Simulation summary

With r²SCAN, we obtain for NaCl-type protactinium mononitride an E_f of -1.79 eV atom⁻¹. With r²SCAN, we obtain for amorphous Al-B-P-Si-O (cation ratio Al:B:P:Si = 43:23:22:12) (remark: a learned potential made the glass) a dielectric constant κ (static) of 4.73. With r²SCAN, we obtain for BiMgVO5 in P21/c, No. 14 (for T = 600 K) a phonon frequency below which 50% of the heat is carried of 40 cm-1 and a phonon frequency below which 90% of the heat is carried of 211 cm-1. Calculations on Mg2Pd3Si in Cmmm, No. 65 with HSE06 yield a calculated bandgap energy of 0.00 eV. Calculations on La3SnO2 in I4/mmm with LDA yield a DOS within ~0.2 eV of EF of 0.410 states/eV per atom. With DD-RSH-CAM with spin-orbit coupling, we obtain for MgCd2Te3 in Cc a calculated bandgap energy of 2.35 eV. With r²SCAN, we obtain for KMn2Cu2AsSe2 in P4mm, No. 99 a max. AM spin splitting of 0.64 eV, a mean altermagnetic band splitting of 0.148 eV and a stabilization energy of the best altermagnetic state over the best non-altermagnetic state of 0.3 meV per magnetic atom. Calculations on the FeCrO3 (0001) surface in R-3, No. 148 (top layer Fe, then 3 O, from the bulk band edges) with r2SCAN+U yield a surface EA of 3.18 eV. Calculations on Ce2Si7 in Cmmm with r²SCAN yield a plasma energy ħω_p of 3.89 eV, an rms electron group velocity at EF of 3.67 ×10⁵ m/s, a product of electrical resistivity ρ and carrier mean free path λ of 13.0 ×10⁻¹⁶ Ω m², an ωp,min of 3.56 eV, a max. plasma freq. of 4.26 eV and a ρλ product along the best axis of 11.0 ×10⁻¹⁶ Ω m². With optPBE-vdW, we obtain for HfPd9Bi2 in P4/mmm, No. 123 a DOS within ~0.4 eV of EF of 0.481 states/eV per atom. Calculations on BaAgHSe in P4/nmm with r²SCAN yield a volume per atom of 22.4 Å³ per atom. Calculations on ZrCoAs in F-43m with r²SCAN yield an electron effective mass m* of 1.60 m0.